Crystal	Symmetry	Functional	Result
tetragonal potassium azide	-	DFT (LDA)	unit cell volume (16 atoms) 235.5 Å³
ordered LaSi0.875Ge0.125	Cm	HSE03	unit cell volume 826.8 Å³; number of atoms in the cell 32
Mg3Sb2 (magnesium antimonide)	P-3m1	r²SCAN+rVV10	volume of the conventional unit cell 129.6 Å³; number of formula units Z 1
Cd1 Ga1 S1 Sb1	R3m	r²SCAN+rVV10	volume of the conventional unit cell (hexagonal axes, Z = 3) 321.2 Å³
Ir7 Zn1	Fm-3m	SOGGA	cell volume V 443.2 Å³; number of formula units Z 4
Mo1 Pd1 Zr2	P4/mmm	MS-PBEl	volume of the unit cell (4 atoms) 73.89 Å³
Ge1 Pb3 Sn2	P3m1	DFT (PBEsol)	unit-cell volume (Z = 1) 218.9 Å³
Al1 Cu1 Mo1 W1	F-43m	DFT (r2SCAN)	unit cell volume (Z = 4) 233.7 Å³
Au1 Bi2 Sm1	P4/nmm	r²SCAN+rVV10	conventional cell volume (8 atoms) 210.2 Å³
Cl3 H2	Fdd2	rVV10	unit cell volume (40 atoms) 748.3 Å³
Sr2Al2SnSi	Imm2	DFT (r2SCAN)	cell volume 325.3 Å³; number of atoms in the cell 12
N7 Nb2 Ta2 V3	C2/m	PET-OMAD-S (machine-learned potential)	volume of the conventional unit cell 272.5 Å³; number of atoms in the cell 28; volume per atom 9.730 Å³
CaCr2O4 (calcium chromite)	P21/m	DFT (r2SCAN)	unit-cell volume (14 atoms) 162.8 Å³; volume per atom 11.63 Å³
N2 Sc3	R-3m	DFT (r2SCAN)	cell volume (hexagonal axes, 15 atoms) 213.6 Å³
F6 H3 K2 Na1	C2/m	DFT (LDA)	volume of the conventional unit cell (24 atoms) 332.1 Å³
Ag1 H4 Li3 S4	P2	DFT (PBEsol)	conventional cell volume 186.6 Å³; number of formula units Z 1; volume per atom 15.55 Å³